DFT results

Calculations on orthorhombic Sc6GeS4 (No. 63) with r2SCAN meta-GGA yield a volume of the unit cell (44 atoms) of 825.4 Å³.